{"compound": "AgCaLaS2Se", "space_group": "No. 160", "method": "r²SCAN with the gap of HSE06, with independent particles", "extinction coefficient κ of the film at a wavelength of 248 nm": 1.23, "refractive index n of the film at 248 nm": 2.78}